At the AM05 level, AlGaCO (space group Pmm2) shows a frequency of the highest optical mode at Γ in the computed cell of 801.3 cm^-1 and an Al₂CO–Ga₂CO mixing energy (P4̄m2 endmembers as reference) of -10.73 meV atom⁻¹.